Q: What does DFT-HSE06 give for RuSr$_2$ in Fm$\bar{3}$m?
A: The volume of the conventional unit cell (Z = 4) is 376.0 Å³.

Q: What does DFT-r2SCAN give for K2In4O7 in P-31m?
A: The volume of the conventional unit cell (13 atoms) is 198.6 Å³ and the volume per atom is 15.28 Å³.

Q: What does r2SCAN+rVV10 give for PtCs$_6$S$_2$ in Pnma?
A: The volume of the conventional unit cell (36 atoms) is 1389 Å³ and the volume per atom is 38.57 Å³.

Task: estimate the r2SCAN+rVV10 result for NaCa2IO6 in P21/c.
Answer: volume of the conventional unit cell 248.8 Å³ and number of formula units Z 2

Task: estimate the DFT (LDA) result for ZnY$_2$GeN$_4$ in I$\bar{4}$.
Answer: volume of the conventional unit cell (Z = 2) 222.2 Å³ and volume per atom 13.89 Å³

Q: What does DFT-r2SCAN give for Sc$_4$PSeS$_2$ in P2/m?
A: The volume of the conventional unit cell is 149.2 Å³ and the number of formula units Z is 1.

Q: What does DFT-r2SCAN give for Al2(SeO4)3 in R-3?
A: The volume of the conventional unit cell (hexagonal axes) is 1332 Å³ and the number of formula units Z is 6.

Q: What does DFT-r2SCAN give for Ta$_7$Ni$_3$O$_{19}$ in P6$_3$/m?
A: The volume of the conventional unit cell (Z = 2) is 675.7 Å³.